Simulation summary

r2SCAN+rVV10 predicts that La$_{6}$IrSb$_{2}$ [P$\bar{6}$2m] has a states at the Fermi level of 0.85 per eV per atom.

r2SCAN predicts that HfTiCSb [P$\bar{3}$m1] has a states at the Fermi level of 0.59 per eV per atom.

r2SCAN predicts that CuPdSe$_{2}$ [Pmna] has a states at the Fermi level of 0.29 per eV per atom.

r2SCAN gives BaAuAlSn$_{2}$ [I4mm] a states at the Fermi level of 0.35 per eV per atom.

r2SCAN gives Er$_{5}$Si$_{3}$ [P6$_{3}$/mcm] a states at the Fermi level of 0.47 per eV per atom.

r2SCAN gives ScPdGa$_{2}$ [Cmcm] a states at the Fermi level of 0.40 per eV per atom.

r2SCAN predicts that VIr$_{2}$Zn [P4/mmm] has a states at the Fermi level of 0.54 per eV per atom.

r2SCAN+U gives Ag$_{2}$CuF$_{5}$ [Pbam] a states at the Fermi level of 0.40 per eV per atom.

r2SCAN gives Pd$_{2}$Se$_{3}$ [Pbcn] a states at the Fermi level of 0.49 per eV per atom.

r2SCAN predicts that SrNiPdBi$_{2}$ [P2$_{1}$/m] has a states at the Fermi level of 0.48 per eV per atom.

r2SCAN predicts that SrIn$_{2}$GeSi [P3m1] has a states at the Fermi level of 0.081 per eV per atom.

r2SCAN+rVV10 predicts that NiV$_{2}$S$_{6}$ [C2/m] has a states at the Fermi level of 0.19 per eV per atom.